Boltzmann transport at a constant relaxation time (r²SCAN's bands fitted to HSE06's, with spin-orbit coupling) gives P4Se3 (Pnma) a peak power factor with electrons at 600 K for 10 fs of 12.5 μW/(cm K²), a peak power factor with electrons at 600 K for 10 fs along the best axis of 18.2 μW/(cm K²), a peak power factor with holes at 600 K for 10 fs of 12.0 μW/(cm K²), a peak power factor with holes at 600 K for 10 fs along the best axis of 20.4 μW/(cm K²), a conductivity mass with 10²¹ electrons per cm³ at 600 K of 2.88 mₑ and a Seebeck coefficient with 10²¹ electrons per cm³ at 600 K from the bands alone of -106 μV/K.